La2O2(CN2) (space group P63/mmc) by r²SCAN -> number of electrons in occupied 5d states per La atom 1.2, occupied La 5d band centre relative to the VBM -2.33 eV, number of electrons in occupied 4f states per La atom 0.2, occupied La 4f band centre relative to the VBM -1.37 eV, number of electrons in occupied 2p states per C atom 1.9, occupied C 2p band centre relative to the VBM -4.30 eV
Tl2PtI4Br2 (space group C2/m) by r2SCAN+rVV10 -> calculated E_gap 0.67 eV
VRh₃Pt₂ (space group Cmmm) by r²SCAN -> intraband plasma frequency 4.98 eV, square root of the mean-square Fermi velocity 4.18 ×10⁵ m/s, ρ_0 × λ 9.31 ×10⁻¹⁶ Ω m², lowest plasma frequency ω_p 3.81 eV, ħω_p (max) 5.51 eV, product of bulk resistivity and mean free path (ρ_0λ) along the optimal axis 8.09 ×10⁻¹⁶ Ω m²
TaNbC₂ (0001) (space group R3̄m), a half layer of Nb termination above C by r²SCAN -> outward relaxation of surface Nb atoms relative to the slab center -0.30 Å